Q: What does revTPSS give for manganese zirconium selenide (MnZrSe2) (P-6m2)?
A: The largest atomic moment is 3.98 μB, the magnetisation is 0.00 T, the size of the spin polarisation at Fermi level is 0.00 % and the lead of parallel spins over the best other order is -24 meV per magnetic atom.